DFT results

- VPtAl2 (P4/mmm): r²SCAN average Bader volume of V 12.6 Å³, average Bader volume of Pt 27.7 Å³, average Bader volume of Al 8.8 Å³
- Cs3PCl6 (P21/c): r²SCAN+rVV10 average Bader volume of Cs 38.8 Å³, average Bader volume of P 12.4 Å³, average Bader volume of Cl 33.8 Å³
- Au2(Se6)(AsF6)2 (P-1, #2): r²SCAN+rVV10 average Bader volume of Au 26.4 Å³, average Bader volume of As 5.0 Å³, average Bader volume of Se 23.2 Å³, average Bader volume of F 14.0 Å³
- C15H17Cl2NO2 (P-1): r²SCAN+rVV10 average Bader volume of C 8.6 Å³, average Bader volume of H 6.5 Å³, average Bader volume of O 15.4 Å³, average Bader volume of N 10.9 Å³, average Bader volume of Cl 29.3 Å³
- Mn2O3(OH) (Pmc21): r²SCAN+U average Bader volume of Mn 7.5 Å³, average Bader volume of O 12.2 Å³, average Bader volume of H 1.4 Å³
- Sr5IrSnN2 (P4/mmm, #123): r²SCAN+rVV10 average Bader volume of Sr 22.0 Å³, average Bader volume of Ir 41.4 Å³, average Bader volume of Sn 64.4 Å³, average Bader volume of N 16.2 Å³
- Co4Pt (I4/m, #87): r²SCAN average Bader volume of Co 10.5 Å³, average Bader volume of Pt 17.3 Å³
- LiWSbO6 (Pbcn, #60): r²SCAN average Bader volume of Li 3.2 Å³, average Bader volume of W 9.4 Å³, average Bader volume of Sb 8.9 Å³, average Bader volume of O 13.4 Å³
- LaO(OH) (P21/m, #11): r²SCAN average Bader volume of La 19.0 Å³, average Bader volume of O 15.8 Å³, average Bader volume of H 3.1 Å³
- Sr5Ti5O13 (P-1, #2): r²SCAN+U average Bader volume of Sr 16.2 Å³, average Bader volume of Ti 9.8 Å³, average Bader volume of O 13.3 Å³
- Rb8ZrMo6O24 (C2/m, #12): r²SCAN average Bader volume of Rb 25.6 Å³, average Bader volume of Zr 10.3 Å³, average Bader volume of Mo 11.2 Å³, average Bader volume of O 18.0 Å³
- Ti3PS3 (I4132): r²SCAN average Bader volume of Ti 9.3 Å³, average Bader volume of P 20.6 Å³, average Bader volume of S 23.7 Å³